formula; symmetry; case; theory; electronic specific-heat coefficient γ [mJ/(mol K²)]
Hf8NiCo3; P4/mmm; -; PBEsol+DMFT; 48.76
Hf2MnIn intermetallic; P4/mmm; (1 1 0) face, 4.4 Å film; PBEsol+DMFT; 11.972